DFT (PBEsol) run on TiHf2O6 (P-31m) finished: E_form = -3.20 eV atom⁻¹
DFT (PBEsol) run on Cs2ZnCl3F2 (Amm2) finished: E_form = -1.77 eV atom⁻¹
r2SCAN+U run on Ca5Pb9MnSi9O33 (P-6) finished: root-mean-square displacement of Ca along one axis at 298 K = 0.099 angstrom, root-mean-square displacement of Pb along one axis at 298 K = 0.110 angstrom, root-mean-square displacement of Mn along one axis at 298 K = 0.086 angstrom, root-mean-square displacement of Si along one axis at 298 K = 0.084 angstrom, root-mean-square displacement of O along one axis at 298 K = 0.125 angstrom
r2SCAN meta-GGA run on Y2PtS (Cmcm) finished: second-order elastic constant C11 = 153 GPa, second-order elastic constant C12 = 43.7 GPa, second-order elastic constant C13 = 95.1 GPa, second-order elastic constant C22 = 182 GPa, second-order elastic constant C23 = 65.7 GPa, second-order elastic constant C33 = 147 GPa
r2SCAN meta-GGA run on YHfN2 (Fd-3m) finished: minimum principal-axis plasma energy ħω_p,min = 5.75 eV, second-highest principal plasma energy divided by the highest = 1, solar absorptivity of a planar surface = 26 %, light transmittance τv of a layer of thickness 10 nm under daylight illumination = 89 %, quasi-static Q_LSPR (−ε1/ε2) at 633 nm = 5.57, R at 633 nm = 88 %
r2SCAN+rVV10 run on Ca3Cu2 (Cmc21) finished: lightness in the CIE L*a*b* color space = 87, CIELAB a* (+ red, − green) = 0.00, CIELAB b* = 9, C*ab = 9
r2SCAN meta-GGA run on BaAu (001) surface (Pnma), BaAu-terminated, with BaAu beneath finished: surface formation energy = 0.47 J/m^2
HSE06 hybrid DFT run on HfTi3O8 (Ia-3) finished: theoretical E_gap = 3.92 eV
r2SCAN+SOC run on Sr2Pd2In3 (C2/m), Cd at the In position (Cd_{In}) (4-fold site), 1 of 12 replaced (remark: doubtful: it includes the strain energy of another functional's geometry) finished: substitutional energy = 0.38 eV
DFT (PBEsol) run on TiMnCo2 (P4/mmm) finished: electronic mean free path λ at T = 300 K weighted by contribution to the current = 16 nm, spin polarisation of the current towards the majority spin = -2 %
r2SCAN with HSE06 band edges run on CaGa2O4 (P21/c), Cr at the Ga position (Cr_{Ga}), atomic position 4e: 0.24, 0.06, 0.37 finished: zero-phonon transition energy for electron capture by the q = +2 defect = 3.36 eV, relaxation energy for electron capture in charge state +2 = 1.30 eV, avg. phonon energy (e⁻ capture at q = +2) = 74 meV, classical nonradiative multiphonon (NMP) barrier for electron capture in charge state +2 = 0.81 eV, photoluminescence peak energy for radiative recombination of a conduction-band electron with the defect in charge state +2 = 2.05 eV, luminescence band width at 300 K for capture of an electron by the defect with charge +2 = 0.77 eV
r2SCAN meta-GGA run on SrIrPdGaSn (P4/nmm) finished: σ_abs/V for a small spherical nanoparticle in water at λ = 400–700 nm = 25 μm²/μm³, σ_abs/V for a small spherical nanoparticle in water at λ = 700–1350 nm = 5.9 μm²/μm³
r2SCAN meta-GGA run on AgTcF5 (C2/c) finished: magnetic transition temperature (MFA) = 116 K, paramagnetic Curie–Weiss temperature = -114 K, magnon energy bandwidth = 20 meV, highest magnon speed = 12 km/s
r2SCAN meta-GGA run on Rh2NbIn (Fm-3m) finished: μ_Rh = 0.40 μB, μ_Nb = 0.24 μB
r2SCAN+U run on Cr2VMoO6 (R3), at 600 kelvin finished: frequency at 50% cumulative lattice thermal conductivity for 100 nm grains = 112 cm-1, frequency at 90% cumulative lattice thermal conductivity for 100 nm grains = 270 cm-1
r2SCAN meta-GGA run on LaYS2 (R-3m) finished: electronic density of states at the Fermi level N(EF) = 0.48 per eV per atom
r2SCAN with HSE06 band edges run on chalcopyrite Ga2AsP, P on the Ga site (P_{Ga}) finished: zero-phonon transition energy for electron capture by the q = +1 defect = 1.07 eV, relaxation energy for electron capture in charge state +1 = 0.36 eV, avg. phonon energy (e⁻ capture at q = +1) = 24 meV, classical nonradiative multiphonon (NMP) barrier for electron capture in charge state +1 = 0.35 eV, photoluminescence peak energy for radiative recombination of a conduction-band electron with the defect in charge state +1 = 0.71 eV, luminescence band width at 300 K for capture of an electron by the defect with charge +1 = 0.33 eV
DFT-LDA run on Au2InAl3 (P-4m2), Ge at the In position (Ge_{In}), 1 of 4 replaced (remark: doubtful: it includes the strain energy of another functional's geometry) finished: substitutional energy = 0.31 eV
r2SCAN+U run on CaCdUF8 (I-4m2) finished: atomic volume = 14.9 Å^3/atom
r2SCAN+rVV10 run on K2S2 (P-62m) finished: average on-site IFC (K) = 38 N/m, average on-site IFC (S) = 101 N/m
HISS run on NiCoO2 (R-3m), +3.6% biaxial strain in the (0001) plane (remark: without LO-TO splitting) finished: highest phonon wavenumber at q = 0 (without LO–TO splitting) = 800 cm-1
r2SCAN meta-GGA run on C14 CeOs2 finished: worst-axis resistivity scaling figure of merit ρ0 × λ = 15.8 ×10⁻¹⁶ Ω m²
r2SCAN+rVV10 run on C8H10N6O2 (P21/c) finished: hole band mass in a direction inclined at 9° to [100] = 1.9 mₑ, hole mass 9° off the ab-plane normal = 7.8 mₑ
r2SCAN meta-GGA run on ZrTi2Co (Pnma) finished: Vzz(Zr) = -5.81 ×10²¹ V/m², EFG asymmetry (Zr) = 0.34, Zr NQCC (absolute value) = 24.7 MHz, max. NQR freq. (Zr) = 7.26 MHz, Vzz(Ti) = 5.49 ×10²¹ V/m², EFG asymmetry (Ti) = 0.61